Computed values

r²SCAN run on Ru5WSi4 (P4/mmm) finished: CIE 1976 lightness = 75, a* value = -1, b* coordinate in CIELAB colour space = 1, C* (CIELAB color) = 2